DFT results

r2SCAN gives UCuNaS₃ [Cmcm] a c-axis hole effective mass of 3.9 mₑ, a hole mass along the a-axis of 7.2 mₑ and a hole effective mass along [010] of 42 mₑ.
r2SCAN+U predicts that Co₃NiNaO₈ [C2/m] has a hole mass along the a-axis of 2.3 mₑ, a hole effective mass along [010] of 3.6 mₑ and a mh* (⊥ ab plane) of 28 mₑ.
r2SCAN+rVV10 predicts that FeGeOSe [Pca21] has a hole mass along the a-axis of 0.54 mₑ and a c-axis hole effective mass of 1.3 mₑ.
r2SCAN+U gives KCr(CO3)(PO4) [P21] a hole effective mass along [010] of 1.4 mₑ, a valence-band hole effective mass at an angle of 2° to c of 3.2 mₑ and a hole eff. mass (2° from bc-plane normal) of 19 mₑ.
r2SCAN predicts that W₂ScYN₆ [C2/c] has a mh* (15° from c*) of 0.68 mₑ, a hole effective mass at 15° from the a axis of 1.3 mₑ and a hole effective mass along [010] of 1.8 mₑ.
r2SCAN+rVV10 predicts that Ag₅AsSe₄ [P1] has a hole eff. mass (9° from bc-plane normal) of 0.44 mₑ, a mh* (9° from b) of 1.2 mₑ and a mh* (2° from c*) of 11 mₑ.
r2SCAN+rVV10 predicts that GeH₂I₂ [C2/m] has a hole effective mass along [010] of 0.86 mₑ and a hole mass along the a-axis of 0.92 mₑ.
r2SCAN+rVV10 predicts that Au₂NaPSe₄ [I222] has a hole effective mass along [010] of 0.39 mₑ, a c-axis hole effective mass of 0.52 mₑ and a hole mass along the a-axis of 1.9 mₑ.
r2SCAN gives MoBa₂O₅ [P1] a hole mass along the a-axis of 2.6 mₑ.
r2SCAN gives KNaTeO₃·3H₂O [P31c] an in-plane (ab) hole effective mass of 32 mₑ and a c-axis hole effective mass of 1.5 mₑ.
r2SCAN+rVV10 gives SnF₂ [C2/m] a m*h (11° off [101]) of 0.71 mₑ, a hole effective mass along [010] of 3.0 mₑ and a m*h (9° off [101̄]) of 4.8 mₑ.
r2SCAN+rVV10 gives C₁₀H₁₁NO₄ [P1̄] a m*h (15° off [11̄0]) of 19 mₑ, a m*h (21° off [110]) of 22 mₑ and a valence-band hole effective mass at an angle of 6° to c of 40 mₑ.
r2SCAN predicts that NdS₂H₂Cl [P2₁/m] has a hole effective mass along [010] of 0.64 mₑ, a mh* (8° from c*) of 1.4 mₑ and a hole effective mass at 8° from the a axis of 2.5 mₑ.
r2SCAN predicts that AgF3 [P6122] has an in-plane (ab) hole effective mass of 4.5 mₑ and a c-axis hole effective mass of 0.80 mₑ.
r2SCAN+rVV10 predicts that Ba₂S₃ [I4₁md] has an in-plane (ab) hole effective mass of 0.91 mₑ and a c-axis hole effective mass of 38 mₑ.
r2SCAN+rVV10 gives Cs3KNa2Bi2 [P3m1] an in-plane (ab) hole effective mass of 3.1 mₑ and a c-axis hole effective mass of 2.7 mₑ.